Calculated properties

When BaN8OSi6 (Imm2) is calculated with r2SCAN meta-GGA, the computed rate of change of the minimum vertical gap with the natural logarithm of volume is -1.22 eV and the bulk modulus (K) is 178 GPa.